Calculated properties

Calculations on TiPN3 (C2/c, monoclinic) with HSE yield a calculated smallest direct band-gap energy Eg,dir of 2.10 eV and a calculated band gap including spin-orbit coupling of 1.66 eV.

Calculations on Au8Nb (I4/mmm, tetragonal) with r²SCAN yield a principal component of the electric field gradient at the niobium site of -3.64 ×10²¹ V/m², an asymmetry parameter of the electric field gradient at Nb of 0.05, a magnitude of CQ(Nb) of 28.2 MHz and a highest zero-field quadrupole resonance frequency of the Nb nuclei of 4.70 MHz.